{"formula": "LaNi", "source": "experimental", "Sommerfeld coefficient [mJ/(mol K²)]": 5}
{"formula": "La7Ni3 (hexagonal)", "source": "experimental", "Sommerfeld coefficient [mJ/(mol K²)]": 44}
{"formula": "Cs (low-temperature linear term, rough value)", "source": "experimental", "Sommerfeld coefficient [mJ/(mol K²)]": 3.22}
{"formula": "ZrZn2 (amorphous, as-sputtered, sample 47)", "source": "experimental", "Sommerfeld coefficient [mJ/(mol K²)]": 15}
{"formula": "K (low temperature)", "source": "experimental", "Sommerfeld coefficient [mJ/(mol K²)]": 2.08}
{"formula": "USn3 (Pm-3m, Au3Cu type)", "source": "experimental", "Sommerfeld coefficient [mJ/(mol K²)]": 168.8}
{"formula": "Mo", "source": "experimental", "Sommerfeld coefficient [mJ/(mol K²)]": 1.83}
{"formula": "LaSi2 (I41/amd, polycrystal, ThSi2 type)", "source": "experimental", "Sommerfeld coefficient [mJ/(mol K²)]": 6}
{"formula": "Au", "source": "experimental", "Sommerfeld coefficient [mJ/(mol K²)]": 0.74}
{"formula": "Nb (normal state)", "source": "experimental", "Sommerfeld coefficient [mJ/(mol K²)]": 7.8}
{"formula": "TaC (Fm-3m, B1)", "source": "experimental", "Sommerfeld coefficient [mJ/(mol K²)]": 3.2}
{"formula": "LiVO1.9F0.1 (polycrystal, rhombohedral, from C/T vs T^2 fit, low-temperature upturn below 5 K)", "source": "experimental", "Sommerfeld coefficient [mJ/(mol K²)]": 11.68}
{"formula": "Nb2PdS5 (polycrystal, nominal composition, Pd content may deviate)", "source": "experimental", "Sommerfeld coefficient [mJ/(mol K²)]": 41.752}
{"formula": "Bi2Sr2CuO6 (normal state in 5 T field, approximate, oxygen content 6+y)", "source": "experimental", "Sommerfeld coefficient [mJ/(mol K²)]": 10}
{"formula": "Nb0.63Ir0.37", "source": "experimental", "Sommerfeld coefficient [mJ/(mol K²)]": 3.043}
{"formula": "V", "source": "experimental", "Sommerfeld coefficient [mJ/(mol K²)]": 9}
{"formula": "Mo0.7Re0.3 (bcc)", "source": "experimental", "Sommerfeld coefficient [mJ/(mol K²)]": 4.1}
{"formula": "Pt", "source": "experimental", "Sommerfeld coefficient [mJ/(mol K²)]": 7}
{"formula": "Nb3Sn (Pm-3n, A15)", "source": "experimental", "Sommerfeld coefficient [mJ/(mol K²)]": 54.8}
{"formula": "Hg (α (trigonal))", "source": "experimental", "Sommerfeld coefficient [mJ/(mol K²)]": 1.81}
{"formula": "Nb0.062Mo0.251Re0.202Ru0.374Rh0.110 (hcp)", "source": "experimental", "Sommerfeld coefficient [mJ/(mol K²)]": 4.146}
{"formula": "Sn", "source": "experimental", "Sommerfeld coefficient [mJ/(mol K²)]": 1.74}
{"formula": "V3Si (Pm-3n, A15)", "source": "experimental", "Sommerfeld coefficient [mJ/(mol K²)]": 44.4}
{"formula": "Cu", "source": "experimental", "Sommerfeld coefficient [mJ/(mol K²)]": 0.688}